First-principles data

Li2SnCl6 (P-31m) by r2SCANh => cell volume 193.0 Å³, number of formula units Z 1
rock-salt ScN (Fm-3m) by WC => cell volume 89.71 Å³, number of atoms in the cell 8